1. LaCoAl<sub>2</sub> (010) surface [Cmcm]: RPBE (remark: on (010), next to Al and La) DFT-RPBE N<sub>2</sub> dissociation barrier relative to the adsorbed molecule 0.71 eV, RPBE transition-state energy for N<sub>2</sub> dissociation -0.05 eV, final-state energy E<sub>FS</sub> for N<sub>2</sub> dissociation (adjacent fragments, RPBE) -2.12 eV